{"formula": "LaPd₂", "sg": "Cmcm", "xc": "DFT (r2SCAN)", "C11 [GPa]": 129, "C12 [GPa]": 87.4, "C13 [GPa]": 78.2, "C22 [GPa]": 130, "C23 [GPa]": 63.8, "C33 [GPa]": 154}
{"formula": "Co₃Se₄O₁₀Cl₂", "sg": "C2/m", "xc": "r2SCAN+U", "C11 [GPa]": 54.0, "C12 [GPa]": 24.3, "C13 [GPa]": 30.4, "C22 [GPa]": 107, "C23 [GPa]": 32.0, "C33 [GPa]": 78.1}
{"formula": "Sr5Rh2Zn5", "sg": "C2/m", "xc": "DFT (r2SCAN)", "C44 [GPa]": 19.0, "C55 [GPa]": 12.7, "C66 [GPa]": 20.0, "C15 [GPa]": 2.5, "C25 [GPa]": 5.3, "C35 [GPa]": 0.7}
{"formula": "HgS₂O₇", "sg": "P2₁/c", "xc": "DFT (r2SCAN)", "C46 [GPa]": 5.2}
{"formula": "C₇H₁₃CoN₆", "sg": "P2₁/m", "xc": "r2SCAN+rVV10", "C44 [GPa]": 4.5, "C55 [GPa]": 7.1, "C66 [GPa]": 0.8, "C15 [GPa]": 4.2, "C25 [GPa]": 1.8, "C35 [GPa]": -0.3}
{"formula": "KAlP₂O₇", "sg": "P2₁/c", "xc": "DFT (r2SCAN)", "C11 [GPa]": 112, "C12 [GPa]": 37.8, "C13 [GPa]": 28.3, "C22 [GPa]": 154, "C23 [GPa]": 36.6, "C33 [GPa]": 166}
{"formula": "MnTiSe₃", "sg": "P2₁/m", "xc": "r2SCAN+rVV10", "C46 [GPa]": -1.1}
{"formula": "K2ZnO2", "sg": "Ibam", "xc": "DFT (r2SCAN)", "C44 [GPa]": 6.5, "C55 [GPa]": 9.3, "C66 [GPa]": 19.9}
{"formula": "K₂Y₄Cu₄Se₉", "sg": "C2/m", "xc": "DFT (r2SCAN)", "C46 [GPa]": -0.1}
{"formula": "Pd12Au3Ge", "sg": "P4/mmm", "xc": "DFT (r2SCAN)", "C11 [GPa]": 200, "C12 [GPa]": 163, "C13 [GPa]": 164, "C33 [GPa]": 208, "C44 [GPa]": 64.8, "C66 [GPa]": 56.1}
{"formula": "C₆H₁₁BrN₂O", "sg": "P1̄", "xc": "r2SCAN+rVV10", "C24 [GPa]": 0.0, "C25 [GPa]": -2.5, "C26 [GPa]": 4.4, "C34 [GPa]": 2.7, "C35 [GPa]": -4.1, "C36 [GPa]": 0.8}
{"formula": "BaIrGa₄", "sg": "Pmma", "xc": "DFT (r2SCAN)", "C44 [GPa]": 36.7, "C55 [GPa]": 18.9, "C66 [GPa]": 56.0}
{"formula": "La₄IrAsSe₂", "sg": "P2/m", "xc": "r2SCAN+rVV10", "C46 [GPa]": -5.9}
{"formula": "Zr₂Mn₃Si₄", "sg": "P2₁/c", "xc": "DFT (r2SCAN)", "C11 [GPa]": 190, "C12 [GPa]": 88.3, "C13 [GPa]": 57.4, "C22 [GPa]": 185, "C23 [GPa]": 68.9, "C33 [GPa]": 277}
{"formula": "Cs₃InBi₂", "sg": "Ibam", "xc": "r2SCAN+rVV10", "C11 [GPa]": 14.6, "C12 [GPa]": 8.2, "C13 [GPa]": 4.2, "C22 [GPa]": 23.1, "C23 [GPa]": 8.6, "C33 [GPa]": 27.0}
{"formula": "BaZn₂Ga₆", "sg": "P4/mmm", "xc": "DFT (r2SCAN)", "C11 [GPa]": 72.8, "C12 [GPa]": 52.3, "C13 [GPa]": 34.8, "C33 [GPa]": 112, "C44 [GPa]": 41.7, "C66 [GPa]": 10.3}